Y$_2$Pd$_3$Ga$_9$ (C2/c, No. 15) by r2SCAN meta-GGA -> formation energy per atom -0.62 eV atom⁻¹
YNiGa6 (P4/mmm) by r2SCAN meta-GGA -> mean Bader effective charge Q$_B$ of Y 1.65 e, mean Bader effective charge Q$_B$ of Ni -0.61 e, mean Bader effective charge Q$_B$ of Ga -0.17 e
Pt6CuIn (P4/mmm) by r2SCAN meta-GGA -> N(E$_F$) including spin-orbit coupling 0.91 per eV per atom
CsLiNpBr6 (P-31c) by r2SCAN+U -> mean atomic volume 40.5 A^3/atom
ordered Mg$_{1.5}$Zn$_{0.5}$GeO$_4$ (R$\bar{3}$m, No. 166) by rigid-ion Morse (force field) (remark: without LO-TO splitting) -> highest phonon wavenumber at q = 0 (without LO–TO splitting) 881 1/cm
RbAgPtF$_6$ (P312, No. 149) by DFT (PBEsol) -> arithmetic mean of the Voigt and Reuss shear moduli 7.43 GPa, VRH Young's modulus 20.06 GPa, c$_{11}$ 44.70 GPa, c$_{12}$ 32.29 GPa, c$_{13}$ 15.14 GPa
Ti$_5$Fe$_4$In (P4/mmm, No. 123) by r2SCAN + spin-orbit coupling -> spin magnetisation 0.14 T
ScZnGa$_6$ (Cmmm, No. 65) by r2SCAN meta-GGA -> ratio of absorption cross-section to particle volume for a small sphere suspended in water at wavelengths of 400 to 700 nm 7.6 μm²/μm³, ratio of absorption cross-section to particle volume for a small sphere suspended in water at wavelengths of 700 to 1350 nm 2.0 μm²/μm³
amorphous 85.2Al$_2$O$_3$-14.8SiO$_2$ (mol%) by r2SCAN+rVV10 (remark: a learned potential made the glass) -> ρ 3.189 g/cm3, elastic modulus 163.753 GPa, average cation coordination number 4.617, avg. bond length 1.805 angstrom, formation energy per atom (E$_{form}$) -3.201 eV atom⁻¹
K$_2$CuP$_2$O$_7$ (P$\bar{4}$2$_1$m, No. 113) by r2SCAN+U -> n(K 3p) per atom summed over filled states 6.0, centroid of the occupied K 3p PDOS (E$_{VBM}$ = 0) -10.95 eV, n(Cu 3d) per atom summed over filled states 9.2, centroid of the occupied Cu 3d PDOS (E$_{VBM}$ = 0) -3.02 eV, n(P 3p) per atom summed over filled states 1.1, centroid of the occupied P 3p PDOS (E$_{VBM}$ = 0) -5.05 eV
LiBa2Pd4Bi3 (P-4m2) by r2SCAN+rVV10 -> g(E$_F$) 0.44 per eV per atom
Ta$_3$AuZn$_2$ (P4/mmm, No. 123) by r2SCAN meta-GGA -> mass density 14.86 g/cm3, nearest-neighbor distance averaged over all atoms 2.796 angstrom, cell parameter a 2.845 angstrom, unit-cell parameter c 12.02 angstrom, average Au-site bond length (12 nearest neighbors) 2.904 angstrom
CsLaHgBr$_6$ (P312, No. 149), P = 1 GPa by DFT (PBEsol) (remark: without LO-TO splitting) -> highest phonon wavenumber at q = 0 (without LO–TO splitting) 173 1/cm
BaNdGaO4 (P212121), N on O's site, site 4a at 0.16 0.75 0.47 by r2SCAN with HSE06 band edges -> ZPL energy for electron capture by the 0 charge state 3.26 eV, Franck–Condon relaxation energy on electron trapping by the 0 charge state 0.90 eV, mean phonon energy ħω for electron capture at q = 0 49 meV, lower limit of the Huang-Rhys parameter for electron capture at q = 0 18.3, configuration-coordinate crossing-point barrier for electron capture by the 0 charge state 1.54 eV, free-to-bound emission peak (radiative electron capture, initial q = 0) 2.36 eV
K$_3$SnSb$_3$ (Cm, No. 8) by r2SCAN+rVV10 -> N(E$_F$) including spin-orbit coupling 0.005 per eV per atom
cubic perovskite strontium metasilicate, substitutional phosphorus on the silicon site, at the defect's most favorable μ limit by r2SCAN with HSE06 band edges -> energy of formation for net charge +1 with the electron chemical potential at the VBM 0.07 eV, energy of formation for net charge 0 with the electron chemical potential at the VBM 3.89 eV, energy of formation for net charge -1 with the electron chemical potential at the VBM 7.50 eV
La$_2$PdN$_2$ (I4/mmm, No. 139) by r2SCAN shifted to the HSE06 gap -> refractive index n (λ → ∞) 3.79, high-frequency relative permittivity 14.4, optical constant n at 589 nm 3.34, static electronic birefringence 0.789, birefringence at 589 nm 0.064, direct absorption onset at α = 1 μm⁻¹ 0.66 eV
NaTi$_2$O$_4$ (Fd$\bar{3}$m, No. 227) by DFT (PBEsol) -> density of states within about 0.4 eV of the Fermi energy 0.336 states/eV per atom, ΔE relative to Pnma 20.41 meV/atom
YSc$_3$O$_6$ (P2$_1$/m, No. 11), (10$\bar{1}$) facet, ScO-terminated, with O beneath, from the bulk band edges by HSE06 hybrid DFT -> surface ionization potential 7.71 eV
LiAg$_3$Ru$_2$O$_6$ (C2/m, No. 12), at a temperature of 600 K by r2SCAN meta-GGA -> median group velocity of heat-carrying phonons along the direction of highest thermal conductivity 3.4 km s⁻¹, κ-weighted median phonon lifetime for transport along the most conductive direction 10 ps
TiRuOsGe (F-43m), 189Os Mössbauer spectrum by r2SCAN meta-GGA -> δ(Os) relative to the ¹⁸⁹Ir source 0.60 mm/s, Os quadrupole coupling constant 0.00 mm/s
RbSO4F (P-1) by r2SCAN shifted to the HSE06 gap -> direct absorption onset at α = 1 μm⁻¹ 5.34 eV, calculated onset energy in excess of the band gap E$_g$ 0.12 eV, direct absorption onset at α = 10 μm⁻¹ 6.54 eV, absorption coefficient at 589 nm from direct transitions 0.00 per μm, ideal solar cell efficiency for a 0.5 μm thick absorber with direct absorption only 0.0 %
CdGaSbSe (R3m, No. 160) by r2SCAN + spin-orbit coupling (remark: The undoped crystal's own electrons and holes change the coefficient by 10 μV/K or more up to 10¹⁸ per cm³ at 600 K and up to 10¹⁸ at 900 K, and the second set's often at heavier doping and lower temperature too. Those values hang on the gap, and on giving electrons and holes the same relaxation time. r2SCAN usually makes a gap too narrow. HSE06 gives these bands a gap of 0.74 eV) -> thermopower S (undoped, a direction, 300 K) -139 μV K⁻¹, thermopower S (undoped, a direction, 600 K) -100 μV K⁻¹, thermopower S (undoped, a direction, 900 K) -71 μV K⁻¹, intrinsic Seebeck coefficient along the c axis at 300 K -788 μV K⁻¹, intrinsic Seebeck coefficient along the c axis at 600 K -452 μV K⁻¹, intrinsic Seebeck coefficient along the c axis at 900 K -342 μV K⁻¹
Na$_4$InBr$_5$ (I4/m, No. 87), (100) facet, 9.6 Å thick film by HSE06 hybrid DFT -> calculated minimum direct band gap 3.989 eV
CoFeVO5 (C2/c) by r2SCAN+U -> largest altermagnetic splitting between spin-up and spin-down bands 0.40 eV, average AM spin splitting 0.094 eV, altermagnetic (AM) stabilisation energy ΔE = min(E$_{non}$-AM) − min(E$_{AM}$) 12.7 meV per magnetic atom
CaFe2O4-type calcium gallate by r2SCAN meta-GGA -> 1D u$_{rms}$(Ca) at 298 K 0.067 angstrom, 1D u$_{rms}$(Ga) at 298 K 0.059 angstrom, 1D u$_{rms}$(O) at 298 K 0.066 angstrom
Tl$_2$SrCu$_2$F$_7$ (I4/mmm, No. 139) by HSE06 hybrid DFT -> calculated E$_{gap}$ 0.28 eV
Li$_2$SrCr$_2$Se$_5$ (P2$_1$/m, No. 11) by r2SCAN meta-GGA -> mass density 4.75 g/cm3, decomposition energy (negative if stable) 63 meV/atom, energy of cohesion 3.76 eV atom⁻¹
Ag$_{18}$FeN$_6$Se$_5$O$_{18}$ (P3, No. 143) by r2SCAN meta-GGA (remark: the magnetic order is undecided) -> largest atomic magnetic moment 1.40 Bohr magnetons, μ$_{0M}$ 0.03 T, energy advantage of parallel spin alignment over the best alternative arrangement 0.0 meV per magnetic atom
Ca$_3$Pd$_2$Ag$_2$ (Cmmm, No. 65) by r2SCAN meta-GGA -> g(E$_F$) 0.42 per eV per atom
Cd$_6$Se$_4$TeS (C222, No. 21) by HSE06 hybrid DFT -> calculated minimum direct band gap 1.487 eV
amorphous 54.8SnO$_2$-37.6ZnO-7.5In$_2$O$_3$ (mol%) by r2SCAN+rVV10 (remark: a learned potential made the glass) -> harmonic phonon specific heat at 100 K 0.175 J/g·K, harmonic phonon specific heat at 150 K 0.257 J/g·K, harmonic phonon specific heat at 200 K 0.319 J/g·K, harmonic phonon specific heat at 250 K 0.365 J/g·K, harmonic phonon specific heat at 300 K 0.399 J/g·K, harmonic phonon specific heat at 400 K 0.441 J/g·K